BaNiPuSe3 (space group Cmcm) | r²SCAN+rVV10 | shortest Ni–Se distance: 2.42 angstrom | shortest Pu–Se distance: 2.79 angstrom | shortest Ba–Se distance: 3.22 angstrom
Ag3Pt2 (space group Pm, No. 6) | DFT-r2SCAN | Pt–Pt nearest-neighbor distance: 2.75 angstrom | Ag–Ag nearest-neighbor distance: 2.76 angstrom